PBEsol+DMFT gives the rhombohedral AlCoCu$_2$ (11$\bar{2}$0) surface (space group R3m) (3.9 Å film) a Sommerfeld parameter γ of 35.596 mJ/(mol K²).
PBEsol+DMFT gives tetragonal AuLiPd$_6$ (space group P4/mmm) a Sommerfeld parameter γ of 22.864 mJ/(mol K²).
PBEsol+DMFT gives orthorhombic O$_3$PbRu (space group Pnma) (at 6 GPa) a Sommerfeld parameter γ of 18.750 mJ/(mol K²).
PBEsol+DMFT gives ZrTi2WC4 (space group C2/m) a Sommerfeld parameter γ of 5.920 mJ/(mol K²).